Calculated properties

Crystal; Space group; Functional; Result; lab value
CeCuMgS3; No. 11; DFT (r2SCAN); "electron mass 3° off the a-axis 0.48 mₑ; effective electron mass in the b direction 0.68 mₑ; electron m* at 3° relative to the a–b plane normal 1.4 mₑ"; -
AgCl4Y; No. 10; r2SCAN+rVV10; "effective electron mass in the b direction 0.52 mₑ; electron effective mass along the a axis 6.6 mₑ"; -
Cl2S2Th; No. 12; r2SCAN+rVV10; "conduction-band effective mass at 3° from [10−1] 0.73 mₑ; conduction-band effective mass at 5° from [101] 1.9 mₑ; effective electron mass in the b direction 2.7 mₑ"; -
InLa2O2; No. 139; DFT (r2SCAN); "conduction-band effective mass parallel to the ab plane 1.5 mₑ; electron effective mass along c 1.0 mₑ"; -
Al3C3Y; No. 194; DFT (r2SCAN); "conduction-band effective mass parallel to the ab plane 0.27 mₑ; electron effective mass along c 0.60 mₑ"; -
HoTb2Te6Tl3; No. 12; r2SCAN+rVV10; "electron effective mass along the a axis 0.38 mₑ; effective electron mass in the b direction 0.40 mₑ; effective mass of electrons along the ab-plane normal 5.0 mₑ"; -
KFeInH6; P312; DFT (r2SCAN); "conduction-band effective mass parallel to the ab plane 1.3 mₑ; electron effective mass along c 1.1 mₑ"; -
AcCdOSb; No. 129; DFT (r2SCAN); "conduction-band effective mass parallel to the ab plane 0.16 mₑ; electron effective mass along c 1.4 mₑ"; -
AsBa2MgSb; No. 36; r2SCAN+rVV10; "electron effective mass along the a axis 0.21 mₑ; electron effective mass along c 0.66 mₑ; effective electron mass in the b direction 0.85 mₑ"; -
C4CaCd3O12; No. 155; DFT (r2SCAN); "conduction-band effective mass parallel to the ab plane 0.54 mₑ; electron effective mass along c 1.5 mₑ"; -
roterbärite (BiCuPdSe3); -; DFT (r2SCAN); "effective electron mass in the b direction 0.31 mₑ; electron effective mass along the a axis 0.35 mₑ; electron effective mass along c 0.83 mₑ"; -
K2OS2Ti; No. 15; DFT (r2SCAN); electron effective mass along c 0.58 mₑ; -
In2Te3; Cm; r2SCAN+rVV10; "effective mass mn* for electrons 9° away from the c axis 0.19 mₑ; effective electron mass in the b direction 0.25 mₑ; mn* at 9° to the bc-plane normal 0.46 mₑ"; In2Te3 (F-43m): electron mass 0.7 m_e (300 K)
LiPaS4Y; No. 74; r2SCAN+rVV10; "electron effective mass along the a axis 0.70 mₑ; electron effective mass along c 1.3 mₑ; effective electron mass in the b direction 1.4 mₑ"; -
C6H4ClN3O4; No. 4; r2SCAN+rVV10; "electron effective mass along the a axis 8.3 mₑ; effective electron mass in the b direction 12 mₑ"; -
CaN2I2; C2/m; r2SCAN+rVV10; "me* (⊥ bc) 0.54 mₑ; effective electron mass in the b direction 0.77 mₑ; electron effective mass along c 5.1 mₑ"; -